Calculated properties

| Formula | Symmetry | Theory | Remark | Total magnetic moment per formula unit [μB] |
|---|---|---|---|---|
| Li2FeAlO4 | P2/m | r2SCAN+U | - | 0.00 |
| BaCeCuSe₃ | #63 | r2SCAN+rVV10 | - | 0.00 |
| TlTaCl₆ | #163 | PBE | - | 0.00 |
| Li7Mn5O12 | P2/m | OFR2 | another spin order may be lower | 12.0 |
| CdFeF₄ | #140 | PBE+U | - | 0.00 |
| LuMn₂Si₂ | #139 | PBEsol | other calculations of this phase find no net moment | 3.34 |
| CrFeCuIn | #99 | PBEsol | not the ground state | 5.04 |
| Pd2PtCu | Cmmm | r2SCAN | - | 0.00 |
| Sc₂Zr₁₀Ga₄C₇Br | #160 | r2SCAN | the magnetic order is undecided | 1.10 |
| CoAs₂O₆ | #162 | HSE06 | not the ground state | 3.00 |
| NaAlBr4 | I41/a | r2SCAN | - | 0.00 |
| bixbyite-type chromium(III) oxide | - | r2SCAN+U | - | 6.0 |
| CdSeSO₇ | #2 | r2SCAN | - | 0.00 |
| Th₇Sc₃Pt₇Au₃Pb₇Sn₃ | #160 | r2SCAN+rVV10 | - | 0.00 |
| V₁₂AuAl₃ | #47 | r2SCAN | - | 0.00 |
| Ti₃Cu₂Ga | #123 | r2SCAN | - | 0.00 |
| NiCo₂Sn₂ | #187 | PBEsol+SOC | not the ground state | 2.01 |
| Sn2GeAs4 | I-42m | r2SCAN+rVV10 | - | 0.00 |
| Mg₂Mn₃Ga | #166 | r2SCAN | - | 0.00 |
| Pb₂V₂Te₅ | #164 | rSCAN | another spin order may be lower | 4.19 |
| AlCr3VSe8 | R3m | r2SCAN | - | 10.00 |
| YCr₄Si₂ | #136 | PBE | - | 0.00 |
| La₃FeAu | #12 | r2SCAN | other calculations of this phase find no net moment | 2.32 |
| CrSnO₄ | #65 | PBEsol | - | 2.00 |